Simulation summary

Sr6Ge (space group #65) was studied in r2SCAN, where its volume of the unit cell (Z = 2) equals 721.7 Å³.
CaZnGa3 (space group #107) was studied in PBEsol, where its volume of the unit cell (10 atoms) equals 187.9 Å³ and its volume per atom equals 18.79 Å³.
Ba2Pd2GaAl (space group #72) was studied in r2SCAN+rVV10, where its volume of the unit cell equals 643.2 Å³ and its number of formula units Z equals 4.
Within LDA, ScBiSe (space group #129) is found to have a volume of the unit cell (Z = 2) of 143.5 Å³.
Within PBEsol, BaSrBiAt (space group #160) is found to have a volume of the unit cell (hexagonal axes) of 521.3 Å³ and a number of atoms in the cell of 12.
Sr2PH (space group #156) was studied in PBEsol, where its volume of the unit cell (4 atoms) equals 114.8 Å³.
Within MACE-MPA-0 (machine-learned potential), AlB4NP4 (space group R3m) is found to have a volume of the unit cell (hexagonal axes, 30 atoms) of 348.5 Å³ and a volume per atom of 11.62 Å³.
Within r2SCAN, MgZnSeS (space group #160) is found to have a volume of the unit cell (hexagonal axes) of 272.5 Å³ and a number of formula units Z of 3.
MgCuSn2H6 (space group #38) was studied in MACE-MPA-0 (machine-learned potential), where its volume of the unit cell (20 atoms) equals 281.7 Å³.
Within r2SCAN, KYTh3As5 (space group #160) is found to have a volume of the unit cell (hexagonal axes, Z = 3) of 861.9 Å³.
BAlAsBi (space group #160) was studied in PBEsol, where its volume of the unit cell (hexagonal axes) equals 261.8 Å³, its number of atoms in the cell equals 12 and its volume per atom equals 21.82 Å³.
Within r2SCAN+U, FeVOF6 (space group #46) is found to have a volume of the unit cell of 497.9 Å³, a number of formula units Z of 4 and a volume per atom of 13.83 Å³.
Ag2ZnIn (space group #69) was studied in PET-MAD-S 1.6 (machine-learned potential), where its volume of the unit cell equals 286.1 Å³ and its number of atoms in the cell equals 16.
Ta5MoSi2 (space group P-4m2) was studied in PET-OMat-S (machine-learned potential), where its volume of the unit cell equals 132.0 Å³, its number of atoms in the cell equals 8 and its volume per atom equals 16.50 Å³.
Within TPSS, SiC3 (space group P-4m2) is found to have a volume of the unit cell of 32.25 Å³ and a number of atoms in the cell of 4.
Sc6AlN7 (space group #139) was studied in HSE06, where its volume of the unit cell (28 atoms) equals 306.3 Å³ and its volume per atom equals 10.94 Å³.
Within SevenNet-0 (machine-learned potential), KNbO3 (space group Amm2) is found to have a volume of the unit cell of 136.9 Å³, a number of atoms in the cell of 10 and a volume per atom of 13.69 Å³.
Within PBE, Ga2AlInSe6 (space group #8) is found to have a volume of the unit cell of 533.1 Å³ and a number of formula units Z of 2.
carbon (space group #166) was studied in optB88-vdW (remark: doubtful: the cell's symmetry or starting geometry may have kept it from a lower structure), where its volume of the unit cell (hexagonal axes) equals 107.9 Å³, its number of atoms in the cell equals 12 and its volume per atom equals 8.991 Å³.
Within r2SCAN+rVV10, NbMoCr2C2 (space group P4mm) is found to have a volume of the unit cell (Z = 1) of 66.94 Å³.
Within r2SCAN, Y2CoPdC (space group P4/mmm) is found to have a volume of the unit cell of 88.04 Å³ and a number of formula units Z of 1.
SrEuMg2Bi4 (space group Cmcm) was studied in HSE06, where its volume of the unit cell (32 atoms) equals 1011 Å³.
Within SevenNet-0 (machine-learned potential), Li3CuF6 (space group #146) is found to have a volume of the unit cell (hexagonal axes) of 304.4 Å³ and a number of atoms in the cell of 30.
MnPt2Sb (space group I4/mmm) was studied in SevenNet-0 (machine-learned potential) (remark: doubtful: it relaxed to a cell whose proportions differ from the given one's by over 8%), where its volume of the unit cell (Z = 2) equals 135.6 Å³ and its volume per atom equals 16.95 Å³.
tantalum arsenide (space group #186) was studied in PBEsol, where its volume of the unit cell (4 atoms) equals 72.17 Å³ and its volume per atom equals 18.04 Å³.
RbCo2TeO6 (space group P312) was studied in r2SCAN+rVV10, where its volume of the unit cell equals 150.1 Å³, its number of atoms in the cell equals 10 and its volume per atom equals 15.01 Å³.
Sn2Ge2Si3C (space group #6) was studied in r2SCAN, where its volume of the unit cell equals 346.1 Å³ and its number of atoms in the cell equals 16.
AuRhGeSeS3 (space group #12) was studied in r2SCAN, where its volume of the unit cell (Z = 4) equals 538.7 Å³.
Within PBEsol, TiTaGe2 (space group #99) is found to have a volume of the unit cell of 64.60 Å³ and a number of formula units Z of 1.
AgGeSbSe3 (space group #9) was studied in HSEsol, where its volume of the unit cell (24 atoms) equals 578.4 Å³ and its volume per atom equals 24.10 Å³.
Pb2GeSi (space group #12) was studied in PET-OMAD-S (machine-learned potential), where its volume of the unit cell equals 488.1 Å³ and its number of formula units Z equals 4.
Within PBE, Sn4SSeTe2 (space group #25) is found to have a volume of the unit cell (8 atoms) of 239.1 Å³ and a volume per atom of 29.89 Å³.